Calculations on Cu2CdSiS2Te2 in C2 with r2SCAN yield a unit cell volume (Z = 2) of 371.5 Å³ and a volume per atom of 23.22 Å³.
Calculations on Ge7Si3 in Imm2 with GFN1-xTB (tight binding) yield a unit cell volume (20 atoms) of 472.4 Å³.
With r2SCAN+rVV10, we obtain for lanthanum(III) telluride in R-3c a unit cell volume (hexagonal axes) of 1230 Å³ and a number of atoms in the cell of 30.
With r2SCAN, we obtain for Ti3Nb2Mo in P21/m a unit cell volume (12 atoms) of 203.8 Å³.
Calculations on La5InSe4 in I4/m with r2SCAN+rVV10 yield a unit cell volume of 591.4 Å³, a number of formula units Z of 2 and a volume per atom of 29.57 Å³.
With r2SCAN, we obtain for Al6GaP3As4 in R3m a unit cell volume (hexagonal axes, 42 atoms) of 916.9 Å³.
Calculations on Lu3InTe5 in P21/m with r2SCAN+rVV10 yield a unit cell volume of 591.8 Å³ and a number of formula units Z of 2.
Calculations on Zr2IrCu in Fm-3m with r2SCAN yield a unit cell volume (16 atoms) of 281.9 Å³.